Computed values

Task: estimate the HSE06 hybrid DFT result for a (10-2)-oriented surface of C3H5LiO4 (P2_1/c) (terminated by half a layer of H over LiO, from the bulk band edges).
Answer: surface electron affinity (EA) 0.51 eV

Task: estimate the PET-OMat-S (machine-learned potential) result for AuCaSb (P6_3mc) (+2.4% biaxial strain in the (10-10) plane, other dimensions held).
Answer: E_strained − E_unstrained 8.814 meV/atom and half-trace of the in-plane stress tensor (compression negative) 2.219 GPa

Task: estimate the HSE06 hybrid DFT result for Sr4In2O7 (P21/c).
Answer: computed Eg 3.28 eV

Q: What does PET-OMAD-S (machine-learned potential) give for CuInGa4S8 (P-42m)?
A: The elastic constant C44 is 31.62 GPa, the Poisson's ratio νH in the Hill approximation is 0.276, the longitudinal sound speed in the polycrystalline material is 4.400 km s⁻¹, the transverse elastic wave velocity in the polycrystal is 2.447 km s⁻¹ and the Debye temperature from elastic constants is 295.1 K.

Q: What does r2SCAN+rVV10 give for PtTiS4 (C2/m)?
A: The elastic stiffness constant C11 is 37.6 GPa, the elastic stiffness constant C12 is 21.0 GPa, the elastic stiffness constant C13 is 25.1 GPa, the elastic stiffness constant C22 is 167 GPa, the elastic stiffness constant C23 is 22.0 GPa and the elastic stiffness constant C33 is 97.1 GPa.

Task: estimate the r2SCAN meta-GGA result for Al5C3N (P6_3mc).
Answer: highest lattice vibrational frequency 908 1/cm, highest longitudinal-optic mode frequency at the Brillouin zone centre 898 1/cm, centroid of the phonon DOS 484 1/cm, ΘD from the first moment of the phonon DOS 929 K, maximum phonon gap width Δω_max 30 1/cm and zero-point vibrational energy (ZPVE) 90.1 meV/atom

Task: estimate the r2SCAN+rVV10 result for InBa2Li4Sb3 (P-4m2).
Answer: net spin moment 0.08 μ_B/atom

Q: What does r2SCAN+rVV10 give for a-AsSbTe (atomic ratio As:Sb:Te = 37:22:41) (remark: a learned potential made the glass)?
A: The harmonic vibrational heat capacity per unit mass at 100 K is 0.182 kJ/(kg K), the harmonic vibrational heat capacity per unit mass at 150 K is 0.207 kJ/(kg K), the harmonic vibrational heat capacity per unit mass at 200 K is 0.217 kJ/(kg K), the harmonic vibrational heat capacity per unit mass at 250 K is 0.223 kJ/(kg K), the harmonic vibrational heat capacity per unit mass at room temperature is 0.226 kJ/(kg K) and the harmonic vibrational heat capacity per unit mass at 400 K is 0.229 kJ/(kg K).

Q: What does r2SCAN meta-GGA give for Ag2ZnSiS4 (I-42m)?
A: The r2SCAN-BTE κl ∥ a at room temperature is 1.09 W m⁻¹ K⁻¹, the κL along b at room temperature (r2SCAN, phonon BTE) is 1.09 W m⁻¹ K⁻¹, the lattice thermal conductivity along the c axis at room temperature (BTE, r2SCAN) is 0.73 W m⁻¹ K⁻¹, the Λ50 at room temperature (phonon BTE, r2SCAN) is 5.3 nm, the lattice contribution to the thermal conductivity at room temperature (directional average, single isotope per element, r2SCAN + BTE) is 0.98 W m⁻¹ K⁻¹ and the τ_4ph⁻¹/τ_tot⁻¹ for heat-carrying modes (r2SCAN-BTE, T = 300 K) is 26.1 %.

Q: What does r2SCAN meta-GGA give for Ru5MgY6 (Immm)?
A: The mean atoms-in-molecules (AIM) charge on Y is 1.45 e, the mean atoms-in-molecules (AIM) charge on Mg is 1.03 e and the mean atoms-in-molecules (AIM) charge on Ru is -1.94 e.

Q: What does r2SCAN meta-GGA give for Sr2Sb2O5 (Pnma)?
A: The ΔE_hull is 0.0 meV/atom, the crystal binding energy relative to isolated atoms is 4.85 eV per atom, the crystallographic density Dx is 5.02 g/cm^3 and the formation energy with SOC is -2.305 eV per atom.

Q: What does r2SCAN+rVV10 give for a (100)-oriented surface of TaNaN2 (Fd-3m)?
A: The surface IP is 4.03 eV.

Task: estimate the r2SCAN meta-GGA result for InPd2Y2 (P4/mbm).
Answer: rms vibrational amplitude of yttrium along a single axis at T = 0 K 0.042 Å, rms vibrational amplitude of palladium along a single axis at T = 0 K 0.043 Å and rms vibrational amplitude of indium along a single axis at T = 0 K 0.043 Å

Q: What does r2SCAN meta-GGA give for RuV2N (P6_3/mmc)?
A: The modulus of rigidity (G) is 142 GPa and the Young's modulus (Y) is 367 GPa.

Q: What does PET-OMat-S (machine-learned potential) give for chalcopyrite cadmium silicon arsenide?
A: The average volume per atom is 24.8 Å³/atom.

Q: What does r2SCAN meta-GGA give for a (010)-oriented surface of Ag2Mg10Y (Fmmm) (terminated by 2 Mg over 2 Mg and YMg2)?
A: The work function is 3.57 eV.

Task: estimate the r2SCAN meta-GGA result for Li3ScTi2S6 (P-1).
Answer: average volume per atom 16.8 Å³/atom

Q: What does r2SCAN + spin-orbit coupling give for holes in ScMg2SbO6 (R3)?
A: The maximum S²σ/τ at room temperature is 23 ×10¹⁰ W/(m K² s), the maximum S²σ/τ at 600 K is 27 ×10¹⁰ W/(m K² s) and the maximum S²σ/τ at 900 K is 26 ×10¹⁰ W/(m K² s).

Task: estimate the r2SCAN meta-GGA result for Co12Fe3W2Y2 (R-3m).
Answer: crystallographic density Dx 9.37 g/cm^3, energy above the lowest-energy combination of other phases 135 meV/atom, crystal binding energy relative to isolated atoms 4.97 eV per atom and DOS at EF 0.84 per eV per atom

Task: estimate the r2SCAN+rVV10 result for the Ta(110)–MoS2 monolayer interface (remark: the sheet didn't stay whole).
Answer: unrelaxed interfacial cleavage energy 2.520 J/m², monolayer–substrate separation 1.96 Å, contact work function 4.932 eV and VL shift on addition of the two-dimensional layer 0.017 eV

Task: estimate the r2SCAN meta-GGA result for Y8SiSe3S3 (R-3m).
Answer: computed Eg 0.00 eV

Task: estimate the r2SCAN meta-GGA result for a (001)-oriented surface of Hf2Ba3O7 (I4/mmm) (remark: with the H2O split).
Answer: H2O adsorption energy at a metal or metalloid cation site -1.36 eV and relative energy of adsorption ΔEad(H2O) − ΔEad(NH3) at a surface metal or metalloid ion -0.76 eV

Task: estimate the r2SCAN meta-GGA result for GaInScCa (P4mm).
Answer: compression modulus 55 GPa

Task: estimate the r2SCAN meta-GGA result for Al5Sc4Y (P4/mmm).
Answer: volume-normalized absorption cross section of a small nanosphere in water (400–700 nm) 14 μm²/μm³ and volume-normalized absorption cross section of a small nanosphere in water (700–1350 nm) 3.1 μm²/μm³

Q: What does DFT (PBEsol) give for MgRa2F6 (I4/mmm) (on the lattice of Ba2MgF6)?
A: The wavenumber of the lowest-lying optical phonon at the Brillouin zone centre (negative if imaginary) is 67.94 1/cm, the mean clamped-ion dielectric constant is 2.694, the n∞ (orientational average) is 1.641 and the Δn (ne − no) is -0.010.

Task: estimate the r2SCAN meta-GGA result for Al4Au3Np2Si2 (Cmmm).
Answer: mean atoms-in-molecules (AIM) charge on Np 1.49 e, mean atoms-in-molecules (AIM) charge on Au -3.05 e, mean atoms-in-molecules (AIM) charge on Al 1.82 e and mean atoms-in-molecules (AIM) charge on Si -0.54 e

Q: What does r2SCAN meta-GGA give for Ta4BS5 (C2/m)?
A: The modulus of rigidity (G) is 66 GPa and the Young's modulus (Y) is 159 GPa.

Task: estimate the OFR2 result for AgYSi (P6_3/mmc).
Answer: ΔHf -0.59 eV per atom

Q: What does r2SCAN+rVV10 with HSE06 band edges give for Ta2O5(100) covered by cubic HfO2(110)?
A: The valence band offset of the film with respect to the substrate is -0.147 eV and the conduction band offset of the film with respect to the substrate is 0.599 eV.

Q: What does r2SCAN meta-GGA give for AmRbO2 (P6_3/mmc)?
A: The absolute value of the nuclear quadrupole coupling constant of oxygen is 0.757 MHz and the highest pure quadrupole resonance frequency of oxygen is 0.227 MHz.

Q: What does r2SCAN+rVV10 give for CsH4I3 (C2/m)?
A: The exfoliation energy per unit area is 8.5 meV Å⁻², the E_exf is 33 meV/atom, the single-layer ionization energy (IE) is 6.59 eV and the χ (monolayer) is 4.22 eV.

Task: estimate the HSE06 hybrid DFT result for Cd on Ga's site next to Cd on Ga's site in wurtzite GaN (P63mc) (remark: shallow levels aren't counted).
Answer: most positive stable net charge 1 e and minimum stable defect charge q -2 e